rhombohedral Al2Ru5 (R-3m, rhombohedral) | SevenNet-0 (machine-learned potential) | unit cell volume (hexagonal axes, 21 atoms): 290.5 Å³ | volume per atom: 13.83 Å³